Q: What does r2SCAN with HSE06 band edges give for Li on Zn's site in stannite Cu2ZnSiS4 (I-42m)?
A: The acceptor ionization energy (0/-) is 0.15 eV and the acceptor level (0/-) below Ec is 2.39 eV.